We ran HSE06 on KNbF$_6$ (space group Fm-3m, #225) and found that its lowest optical phonon at the zone centre (negative if imaginary) is 22.32 cm⁻¹.

When RbCeS$_2$ (space group R-3m, #166) (ε_[1-100] = +1.2%, uniaxial) is calculated with r2SCAN, the lowest optical phonon at the zone centre (negative if imaginary) is 69.23 cm⁻¹.

When BN (space group F-43m, #216) (+0.75% shear, axes [110] and [001]) is calculated with HSE06, the lowest optical phonon at the zone centre (negative if imaginary) is 1072 cm⁻¹.

We ran HSE06 on Zr$_2$N$_2$Te (space group P6$_3$/mmc, #194) (biaxial ε$_∥$ = +2%, (0001) plane) and found that its lowest optical phonon at the zone centre (negative if imaginary) is 69.20 cm⁻¹.

We ran PET-OMat-S (machine-learned potential) on PbGe$_2$Te$_3$ (space group P2$_1$/m, #11) and found that its lowest optical phonon at the zone centre (negative if imaginary) is 25.65 cm⁻¹.

When ordered Cs$_{0.5}$Rb$_{0.5}$BiF$_4$ (space group C2, #5) is calculated with r2SCAN, the lowest optical phonon at the zone centre (negative if imaginary) is -53.53 cm⁻¹, the mean electronic relative permittivity is 2.612 and the long-wavelength refractive index (mean over directions) is 1.616.

We ran PBEsol on ordered Cs$_{0.5}$Rb$_{0.5}$AgTe (space group P-3m1, #164) (same cell size and shape as CsKAg$_2$Te$_2$) and found that its lowest optical phonon at the zone centre (negative if imaginary) is 39.25 cm⁻¹.

When ordered Mg$_{0.8}$Zn$_{0.2}$S (space group I-4m2, #119) is calculated with PBEsol, the lowest optical phonon at the zone centre (negative if imaginary) is 64.56 cm⁻¹, the mean electronic relative permittivity is 4.484, the long-wavelength refractive index (mean over directions) is 2.118 and the birefringence (extraordinary less ordinary index) is -0.026.

We ran PBEsol on ordered In$_{0.25}$Al$_{0.75}$N (space group Pmm2, #25) and found that its lowest optical phonon at the zone centre (negative if imaginary) is 138.3 cm⁻¹, its mean lattice thermal conductivity at 300 K is 78.72 W/(m K) and its mean lattice thermal conductivity at 300 K with a single isotope of each element is 79.03 W/(m K).

When Sn$_3$ZnO$_4$ (space group Amm2, #38) (-3% biaxial strain in (001), no Poisson relaxation) is calculated with r2SCAN+D3(BJ), the lowest optical phonon at the zone centre (negative if imaginary) is 78.42 cm⁻¹.

We ran PBEsol on Rb2ZnCl4 (space group I4/mmm) and found that its lowest optical phonon at the zone centre (negative if imaginary) is 54.50 cm⁻¹.

We ran r2SCAN on HfCu2Al (space group Fm-3m) (on the lattice of TiCu2Al) and found that its lowest optical phonon at the zone centre (negative if imaginary) is 169.7 cm⁻¹, its electron-phonon coupling constant λ is 0.296 and its electrons' mean free path at 300 K is 10.49 nm.

We ran EAM (force field) on Ti$_2$TaPd (space group P4/mmm, #123) and found that its lowest optical phonon at the zone centre (negative if imaginary) is 114.9 cm⁻¹.

We ran PBEsol on Be2SSe (space group I-42d) (at 12 GPa) and found that its lowest optical phonon at the zone centre (negative if imaginary) is 153.1 cm⁻¹, its mean electronic relative permittivity is 6.020, its long-wavelength refractive index (mean over directions) is 2.454 and its birefringence (extraordinary less ordinary index) is 0.001.

When CrSi$_2$ (space group I4/mmm, #139) is calculated with LDA, the lowest optical phonon at the zone centre (negative if imaginary) is 317.7 cm⁻¹.

When PbB$_2$SiO$_6$ (space group R-3, #148) (same cell size and shape as PbB$_2$GeO$_6$) is calculated with r2SCAN, the lowest optical phonon at the zone centre (negative if imaginary) is 69.60 cm⁻¹, the mean electronic relative permittivity is 3.655, the long-wavelength refractive index (mean over directions) is 1.912 and the birefringence (extraordinary less ordinary index) is -0.046.

When MgGeN2 (space group I-42d) (at 3 GPa) is calculated with r2SCAN, the lowest optical phonon at the zone centre (negative if imaginary) is 260.3 cm⁻¹, the mean lattice thermal conductivity at 300 K is 71.44 W/(m K), the lattice thermal conductivity across the c axis at 300 K is 70.14 W/(m K), the lattice thermal conductivity along the c axis at 300 K is 74.03 W/(m K) and the mean lattice thermal conductivity at 300 K with a single isotope of each element is 80.34 W/(m K).

We ran PBEsol on LaAuOSe (space group P4/nmm, #129) and found that its lowest optical phonon at the zone centre (negative if imaginary) is -64.70 cm⁻¹.

We ran PET-MAD-S 1.6 (machine-learned potential) on BaHgBiH (space group P4/nmm, #129) and found that its lowest optical phonon at the zone centre (negative if imaginary) is 35.58 cm⁻¹.

When KSeO$_4$ (space group P-1, #2) is calculated with r2SCAN, the lowest optical phonon at the zone centre (negative if imaginary) is 59.82 cm⁻¹.

When ordered In$_{0.5}$Ga$_{0.5}$Te (space group I4/mcm, #140) (ε_[100] = -1.5%, uniaxial) is calculated with PBEsol, the lowest optical phonon at the zone centre (negative if imaginary) is -44.04 cm⁻¹.

We ran HSE06 on RbBrCl$_2$ (space group R-3m, #166) and found that its lowest optical phonon at the zone centre (negative if imaginary) is 42.45 cm⁻¹.

We ran PET-MAD-S 1.6 (machine-learned potential) on Ag2 Al1 Cl6 Na1 (space group #225) and found that its lowest optical phonon at the zone centre (negative if imaginary) is -133.7 cm⁻¹.

When ordered AlAs$_{0.5}$Sb$_{0.5}$ (space group Pmm2, #25) is calculated with r2SCAN, the lowest optical phonon at the zone centre (negative if imaginary) is 56.10 cm⁻¹, the mean lattice thermal conductivity at 300 K is 34.32 W/(m K) and the mean lattice thermal conductivity at 300 K with a single isotope of each element is 35.00 W/(m K).

When KICl (space group Cm, #8) is calculated with HSE06, the lowest optical phonon at the zone centre (negative if imaginary) is 12.32 cm⁻¹.

We ran HSE06 on CdZn3SSe3 (space group P3m1) and found that its lowest optical phonon at the zone centre (negative if imaginary) is 35.84 cm⁻¹.

We ran PET-OMat-S+D3(BJ) (machine-learned potential) on ordered Cs$_{1.5}$K$_{0.5}$AgP (space group Pm, #6) and found that its lowest optical phonon at the zone centre (negative if imaginary) is 45.98 cm⁻¹.

We ran vdW-DF2 on Nb$_2$MoRu (space group P4/mmm, #123) and found that its lowest optical phonon at the zone centre (negative if imaginary) is 128.8 cm⁻¹.

When InGa$_2$Te$_2$Se (space group Cm, #8) (biaxial ε$_∥$ = -3%, (001) plane) is calculated with r2SCAN+D3(BJ), the lowest optical phonon at the zone centre (negative if imaginary) is 37.52 cm⁻¹.

We ran SevenNet-l3i5 (machine-learned potential) on YAgO (space group P4/nmm, #129) (same cell size and shape as LaAgO) and found that its lowest optical phonon at the zone centre (negative if imaginary) is -26.27 cm⁻¹.

When NbSn$_2$PtS$_8$ (space group P2/m, #10) is calculated with rVV10, the lowest optical phonon at the zone centre (negative if imaginary) is -70.23 cm⁻¹.

We ran PET-OMAD-S (machine-learned potential) on Sc4IrPt2Zn (space group R-3m) and found that its lowest optical phonon at the zone centre (negative if imaginary) is 56.95 cm⁻¹.